[LDA] marcasite-type OsSb2: hole conductivity effective mass (directional harmonic mean) = 0.428 m0